Simulation summary

| compound | space group | method | result |
|---|---|---|---|
| Pd2Th | Cmcm | r²SCAN | calculated density 11.88 g/cm³; cohesive energy (E_coh) 5.60 eV per atom; D(EF) 0.589 per eV per atom |
| CuBiO2 | P2_1/m | r²SCAN | calculated density 7.83 g/cm³; signed distance to the hull of all other phases (positive above) 49 meV/atom; cohesive energy (E_coh) 3.93 eV per atom |
| PdNa2Te2 | Cmc2_1 | r²SCAN | calculated density 4.92 g/cm³; signed distance to the hull of all other phases (positive above) 15 meV/atom; cohesive energy (E_coh) 2.97 eV per atom |
| LiKI2 | P4/mmm | GGA-PBEsol | calculated density 3.475 g/cm³; mean NN distance 3.294 Å; mean K–neighbor distance (6 nearest neighbors) 3.297 Å; mean Li–neighbor distance (6 nearest neighbors) 3.297 Å |